Calculated properties

Crystal	Space group	Functional	Real part ε_1 of the complex permittivity for 633 nm light	Dielectric loss factor ε″ at 633 nm wavelength
YSc4Pt5	P4/mmm	DFT (r2SCAN)	-6.5	8.2
Y2NS	R3m	DFT (r2SCAN)	6.7	6.9
Al2ZnLa3	#123	DFT (r2SCAN)	-1.6	22
Zn2Au	#62	DFT (r2SCAN)	-14	15
NiCu3S4	#121	DFT (r2SCAN)	-6.6	2.7
Mo7Ta3	#12	DFT (r2SCAN)	-1.4	24
Bi3Pt2Ba3	#63	r²SCAN+rVV10	8.4	9.4
Fe2C	#162	DFT (r2SCAN)	2.1	22
Ag8Ca3Sr	#160	DFT (r2SCAN)	-12	4.3
1T-VLiS2	-	DFT (r2SCAN)	7.8	2.6
SnYTe3	#12	r²SCAN+rVV10	18	13
CoScC	#12	DFT (r2SCAN)	0.36	20
Mo6AuSe6	#12	r²SCAN+rVV10	20	9.4
Ca2Au7Ga	P-4m2	DFT (r2SCAN)	-10	11
Al5Ir2Sr	#71	DFT (r2SCAN)	-8.3	12
InIr2Sr2	#15	DFT (r2SCAN)	5.6	17